- InLaS₃ (P2₁/m), absolute temperature 600 K: r2SCAN+rVV10 median mean free path of heat-carrying phonons 12 nm, median group velocity of heat-carrying phonons 2.1 km/s, median relaxation time of heat-carrying phonons 5.9 ps
- Ba₂IrMgO₆ (Fm3̄m), absolute temperature 600 K: r2SCAN median mean free path of heat-carrying phonons 24 nm, median group velocity of heat-carrying phonons 3.0 km/s, median relaxation time of heat-carrying phonons 8.6 ps
- spinel Ga₂O₄Zn, absolute temperature 300 K: r2SCAN median mean free path of heat-carrying phonons 180 nm, median group velocity of heat-carrying phonons 3.7 km/s, median relaxation time of heat-carrying phonons 44 ps
- ZnSn(BO3)2 (R-3), at 600 K: r2SCAN median mean free path of heat-carrying phonons 17 nm, median group velocity of heat-carrying phonons 3.7 km/s, median relaxation time of heat-carrying phonons 4.0 ps
- NaCrSeS (R3m), at 300 K: r2SCAN median mean free path of heat-carrying phonons 20 nm, median group velocity of heat-carrying phonons 2.6 km/s, median relaxation time of heat-carrying phonons 7.3 ps